Simulation summary

- CsTeO3F [P21/c]: r²SCAN+rVV10 self-trapping energy of the hole polaron 1.21 eV, ε_STH − ε_VBM 2.63 eV
- Ag₂S₄SnZn [I4̄]: DD-r²SCANH with spin-orbit coupling difference between the lowest direct and fundamental band gaps (E_dir − E_g) in DD-r2SCANH 0.00 eV
- CrHoO₄ [I4₁/a]: r²SCAN+U G 65 GPa, E-modulus 173 GPa
- IrKO₈P₂ [C2/m]: HSE06 hybrid DFT theoretical electronic band gap 1.55 eV
- Cs2Zr(PO4)2 [P-3m1]: r2SCAN meta-GGA in-plane (ab) hole effective mass 5.2 m_0
- AsRh₂SiSr [I4mm]: r2SCAN meta-GGA 4d-projected electron count per Rh site in the occupied bands 8.4, occupied Rh 4d band center relative to the Fermi level -3.34 eV, 3p-projected electron count per Si site in the occupied bands 2.8, occupied Si 3p band center relative to the Fermi level -3.99 eV, 4s-projected electron count per As site in the occupied bands 1.6, occupied As 4s band center relative to the Fermi level -12.07 eV
- Ag₃F₇Ru [Cm]: r2SCAN meta-GGA net spin moment 0.18 Bohr magnetons per atom
- Mg₄Rh₅W [P4/mmm]: r2SCAN meta-GGA 11 component of the elastic stiffness tensor in Voigt notation 197 GPa, 12 component of the elastic stiffness tensor in Voigt notation 103 GPa, 13 component of the elastic stiffness tensor in Voigt notation 127 GPa, 33 component of the elastic stiffness tensor in Voigt notation 194 GPa, 44 component of the elastic stiffness tensor in Voigt notation 95.8 GPa, 66 component of the elastic stiffness tensor in Voigt notation 90.9 GPa